Computed values

With r2SCAN+rVV10, we obtain for Cu2K2RbCl6 (space group C2/m, no. 12) a volume of the conventional unit cell of 634.7 Å³ and a number of formula units Z of 2. Calculations on MnIrAl2 (space group I4/mmm) with r2SCAN meta-GGA yield a volume of the conventional unit cell of 109.4 Å³ and a number of formula units Z of 2. With MACE-MPA-0 (machine-learned potential), we obtain for PtCuMnSc (space group F-43m, no. 216) a volume of the conventional unit cell of 254.6 Å³ and a number of formula units Z of 4. With PET-OMat-S (machine-learned potential), we obtain for Al2Co3Cd (space group P4/mmm, no. 123) a volume of the conventional unit cell (6 atoms) of 76.63 Å³ and a volume per atom of 12.77 Å³. Calculations on LiMgRbTe2 (space group I-4m2, no. 119) with TM yield a volume of the conventional unit cell of 309.2 Å³, a number of formula units Z of 2 and a volume per atom of 30.92 Å³. Calculations on Ni3O4 (space group Cmmm, no. 65) with r2SCAN meta-GGA yield a volume of the conventional unit cell of 136.6 Å³ and a number of atoms in the cell of 14. With GGA-PBE, we obtain for Al4NiY (space group Cmcm, no. 63) a volume of the conventional unit cell (24 atoms) of 414.7 Å³ and a volume per atom of 17.28 Å³. With GGA-PBEsol, we obtain for ordered Zr0.75Ti0.25Rh (space group P4/mmm, no. 123) a volume of the conventional unit cell of 131.7 Å³ and a number of atoms in the cell of 8. Calculations on Fe2LiP2 (space group Fmmm, no. 69) with r2SCAN meta-GGA yield a volume of the conventional unit cell of 249.3 Å³ and a number of atoms in the cell of 20. With r2SCANh, we obtain for Mo11CoSi24 (space group P1) a volume of the conventional unit cell (Z = 1) of 472.3 Å³ and a volume per atom of 13.12 Å³. With r2SCAN meta-GGA, we obtain for Cd4Au2K (space group I4/mmm, no. 139) a volume of the conventional unit cell of 308.8 Å³ and a number of formula units Z of 2. Calculations on TlCdCl3 (space group Pnma) with r2SCAN+rVV10 yield a volume of the conventional unit cell (20 atoms) of 514.4 Å³.